DFT results

Within PBE, MgCu2O4 in Fd-3m is found to have a conventional cell volume (56 atoms) of 597.4 Å³.